DFT results

With r2SCAN+rVV10, we obtain for a-Sn–In–Ga–O (20.8 at.% Sn, 8.6 at.% In, 6.5 at.% Ga and 64.2 at.% O) (remark: a learned potential made the glass) a mass density ρm of 6.40 g/cm^3.